DFT results

r²SCAN gives CuAgAu [C2/m] (remark: metallic, and in good metals electrons carry most of the heat) a bulk over shear modulus of 4.02, a longitudinal sound speed of 3.68 km/s, a transverse sound speed of 1.59 km/s, a mean sound speed of 1.80 km/s, a Debye temperature of 215 K and a minimum lattice thermal conductivity of 0.62 W/(m K).

r²SCAN predicts that La8CoCu2 [C2/m] (remark: metallic, and in good metals electrons carry most of the heat) has a bulk over shear modulus of 2.61, a longitudinal sound speed of 2.76 km/s, a transverse sound speed of 1.39 km/s, a mean sound speed of 1.56 km/s, a Debye temperature of 151 K and a minimum lattice thermal conductivity of 0.32 W/(m K).

r2SCAN+rVV10 predicts that La2AgSe [Cmcm] (remark: metallic, and in good metals electrons carry most of the heat) has a bulk over shear modulus of 2.72, a longitudinal sound speed of 3.73 km/s, a transverse sound speed of 1.85 km/s, a mean sound speed of 2.08 km/s, a Debye temperature of 202 K and a minimum lattice thermal conductivity of 0.44 W/(m K).

r²SCAN predicts that Ta4Ru [I4/m] (remark: metallic, and in good metals electrons carry most of the heat) has a bulk over shear modulus of 2.80, a longitudinal sound speed of 4.60 km/s, a transverse sound speed of 2.26 km/s, a mean sound speed of 2.54 km/s, a Debye temperature of 294 K and a minimum lattice thermal conductivity of 0.77 W/(m K).

r²SCAN gives Sr2P6O17 [P21] a bulk over shear modulus of 1.15, a longitudinal sound speed of 4.60 km/s, a transverse sound speed of 2.92 km/s, a mean sound speed of 3.21 km/s, a Debye temperature of 404 K and a minimum lattice thermal conductivity of 1.0 W/(m K).

r²SCAN predicts that Rh3Se8 [R-3] (remark: metallic, and in good metals electrons carry most of the heat) has a bulk over shear modulus of 1.62, a longitudinal sound speed of 4.72 km/s, a transverse sound speed of 2.75 km/s, a mean sound speed of 3.05 km/s, a Debye temperature of 335 K and a minimum lattice thermal conductivity of 0.78 W/(m K).

r²SCAN predicts that Cu2TiSe3 [C2/m] has a bulk over shear modulus of 1.91, a longitudinal sound speed of 4.02 km/s, a transverse sound speed of 2.23 km/s, a mean sound speed of 2.48 km/s, a Debye temperature of 274 K and a minimum lattice thermal conductivity of 0.65 W/(m K).

r²SCAN predicts that MgPd4Zn8 [I4/mmm] (remark: metallic, and in good metals electrons carry most of the heat) has a bulk over shear modulus of 3.00, a longitudinal sound speed of 4.45 km/s, a transverse sound speed of 2.14 km/s, a mean sound speed of 2.40 km/s, a Debye temperature of 287 K and a minimum lattice thermal conductivity of 0.78 W/(m K).

r²SCAN predicts that Ca8Ag2In [Cm] (remark: metallic, and in good metals electrons carry most of the heat) has a bulk over shear modulus of 2.23, a longitudinal sound speed of 3.69 km/s, a transverse sound speed of 1.96 km/s, a mean sound speed of 2.19 km/s, a Debye temperature of 203 K and a minimum lattice thermal conductivity of 0.41 W/(m K).

r²SCAN predicts that TiRhPdPt [Pmmm] (remark: metallic, and in good metals electrons carry most of the heat) has a bulk over shear modulus of 2.10, a longitudinal sound speed of 5.48 km/s, a transverse sound speed of 2.96 km/s, a mean sound speed of 3.30 km/s, a Debye temperature of 403 K and a minimum lattice thermal conductivity of 1.1 W/(m K).

r2SCAN+U predicts that SrCa3Mn4O12 [Pm] has a bulk over shear modulus of 1.73, a longitudinal sound speed of 8.32 km/s, a transverse sound speed of 4.75 km/s, a mean sound speed of 5.28 km/s, a Debye temperature of 719 K and a minimum lattice thermal conductivity of 2.1 W/(m K).

r²SCAN predicts that Pt3Cu3Ga2 [Pmmm] (remark: metallic, and in good metals electrons carry most of the heat) has a bulk over shear modulus of 2.80, a longitudinal sound speed of 4.53 km/s, a transverse sound speed of 2.23 km/s, a mean sound speed of 2.50 km/s, a Debye temperature of 312 K and a minimum lattice thermal conductivity of 0.88 W/(m K).

r²SCAN gives BaSrAl4O8 [Imm2] a bulk over shear modulus of 1.72, a longitudinal sound speed of 6.40 km/s, a transverse sound speed of 3.66 km/s, a mean sound speed of 4.07 km/s, a Debye temperature of 505 K and a minimum lattice thermal conductivity of 1.3 W/(m K).

r²SCAN predicts that TlSmW2O8 [C2/c] has a bulk over shear modulus of 2.27, a longitudinal sound speed of 4.37 km/s, a transverse sound speed of 2.30 km/s, a mean sound speed of 2.58 km/s, a Debye temperature of 320 K and a minimum lattice thermal conductivity of 0.87 W/(m K).

r²SCAN predicts that ordered SrIn0.75Al0.25 [Pmm2] (remark: metallic, and in good metals electrons carry most of the heat) has a bulk over shear modulus of 1.48, a longitudinal sound speed of 3.56 km/s, a transverse sound speed of 2.13 km/s, a mean sound speed of 2.35 km/s, a Debye temperature of 214 K and a minimum lattice thermal conductivity of 0.41 W/(m K).

r²SCAN gives BaSr2F6 [I4/mmm] a bulk over shear modulus of 2.20, a longitudinal sound speed of 4.94 km/s, a transverse sound speed of 2.63 km/s, a mean sound speed of 2.94 km/s, a Debye temperature of 338 K and a minimum lattice thermal conductivity of 0.85 W/(m K).

r²SCAN predicts that BaFeRuP2 [I-4m2] (remark: metallic, and in good metals electrons carry most of the heat) has a bulk over shear modulus of 1.85, a longitudinal sound speed of 4.78 km/s, a transverse sound speed of 2.68 km/s, a mean sound speed of 2.98 km/s, a Debye temperature of 330 K and a minimum lattice thermal conductivity of 0.78 W/(m K).

r²SCAN predicts that Y3PdPt8 [R3m] (remark: metallic, and in good metals electrons carry most of the heat) has a bulk over shear modulus of 2.44, a longitudinal sound speed of 4.27 km/s, a transverse sound speed of 2.20 km/s, a mean sound speed of 2.46 km/s, a Debye temperature of 279 K and a minimum lattice thermal conductivity of 0.70 W/(m K).

r²SCAN predicts that Sr2PdAgIn4 [Amm2] (remark: metallic, and in good metals electrons carry most of the heat) has a bulk over shear modulus of 2.04, a longitudinal sound speed of 3.37 km/s, a transverse sound speed of 1.83 km/s, a mean sound speed of 2.05 km/s, a Debye temperature of 207 K and a minimum lattice thermal conductivity of 0.45 W/(m K).

r2SCAN+rVV10 predicts that AgMn2Te4 [Fd-3m] (remark: metallic, and in good metals electrons carry most of the heat) has a bulk over shear modulus of 4.71, a longitudinal sound speed of 3.27 km/s, a transverse sound speed of 1.33 km/s, a mean sound speed of 1.51 km/s, a Debye temperature of 149 K and a minimum lattice thermal conductivity of 0.36 W/(m K).